DFT results

Crystal & Symmetry & Functional & Vibrational entropy S_vib at T = 50 K [J/(mol K)] & Vibrational entropy S_vib at T = 100 K [J/(mol K)] & Vibrational entropy S_vib at T = 200 K [J/(mol K)] & Vibrational entropy S_vib at T = 298 K [J/(mol K)] & Vibrational entropy S_vib at T = 600 K [J/(mol K)] & Vibrational entropy S_vib at T = 1000 K [J/(mol K)] \\
\hline
Be2Ge2As3P & C2 & r²SCAN & 14.4 & 53.6 & 131.2 & 193.6 & 319.2 & 418.4 \\